diopside (CaMgSi2O6) (space group C2/c) was studied in HSE, where its volume of the unit cell equals 443.2 Å³, its number of formula units Z equals 4 and its volume per atom equals 11.08 Å³.
ZrTa2C3 (space group C2/m) was studied in GGA-PBE, where its unit cell volume equals 282.1 Å³ and its number of formula units Z equals 4.
MnFeAs4 (space group P2/m) was studied in r²SCAN, where its cell volume (Z = 1) equals 99.60 Å³.
O2 Ti1 (space group P6_222) was studied in GGA-PBEsol, where its unit cell volume (Z = 3) equals 176.7 Å³.
Cs1 Mg1 S3 Sb1 (space group P2_1/m) was studied in r2SCAN+rVV10, where its conventional cell volume equals 371.5 Å³ and its number of atoms in the cell equals 12.
Within r²SCAN, Ir1 Sn1 Zr1 (space group Pnma) is found to have a unit cell volume (12 atoms) of 235.8 Å³.
C2 F2 O6 Rb5 Tl1 (space group Pm) was studied in HISS+SOC, where its conventional cell volume equals 304.2 Å³ and its number of atoms in the cell equals 16.
CdSn2Se2Te (space group Fmmm) was studied in GGA-PBEsol, where its unit cell volume equals 637.9 Å³, its number of formula units Z equals 4 and its volume per atom equals 26.58 Å³.
Cd1 Co2 O4 (space group Fd-3m) was studied in r2SCAN+rVV10, where its conventional cell volume equals 576.2 Å³, its number of formula units Z equals 8 and its volume per atom equals 10.29 Å³.
Pd3 V4 (space group P6/mmm) was studied in HISS+SOC, where its cell volume V (Z = 1) equals 103.1 Å³.
Within GGA-PBEsol, SrInVO4 (space group I4mm) is found to have a unit-cell volume (14 atoms) of 180.7 Å³.
Within r2SCAN+rVV10, F4 K1 Mn1 (space group P-1) is found to have a volume of the unit cell (6 atoms) of 80.10 Å³.